Calculated properties

compound; symmetry; functional; unit cell volume [Å³]; number of atoms in the cell
indium ruthenium molybdenum selenide (In2RuMoSe6); P-1; r2SCAN+rVV10; 1462; 60